tetragonal CaCoGe (space group No. 129) by DFT (r2SCAN) => spin-spiral energy gain over the lowest collinear state 0.0 meV per magnetic atom, twist rate of the spin spiral 0 ° per nm, deviation from collinearity of the nearest mutually rotated spins in the spin spiral 0.00 deg